wurtzite-stannite CdCu$_{2}$SiS$_{4}$ by strained cells' stresses (r2SCAN) => longitudinal modulus, as AMSET was given it 122 GPa
Ca2GeO4 (Pnma) by strained cells' stresses (r2SCAN) => longitudinal modulus, as AMSET was given it 157 GPa
Sr2HgAs2 (Cmc21) by strained cells' stresses (r2SCAN+rVV10) => longitudinal modulus, as AMSET was given it 79 GPa
Li3BaYMg2Sb4 (P3m1), temperature: 600, bands: hse06, carriers: electrons, doping: 19 by strained cells' stresses (r2SCAN) => longitudinal modulus, as AMSET was given it 77 GPa
Hg$_{3}$MgS$_{4}$ (I$\bar{4}$2m), temperature: 900, bands: hse06, carriers: electrons, doping: 19 by strained cells' stresses (r2SCAN+rVV10) => longitudinal modulus, as AMSET was given it 81 GPa
SnSi$_{2}$S$_{6}$ (C2/c) by strained cells' stresses (r2SCAN+rVV10) => longitudinal modulus, as AMSET was given it 55 GPa
Zn3Sn2O7 (Cmc21) by strained cells' stresses (r2SCAN) => longitudinal modulus, as AMSET was given it 290 GPa